Calculated properties

Y4Nb3O12(AsO4) (space group C2); r2SCAN+rVV10; formation energy per atom -3.3 eV/atom
BeSi2O5 (space group P2/c); r2SCAN meta-GGA; density ρ 2.60 g/cm3; atomization energy per atom 6.40 eV/atom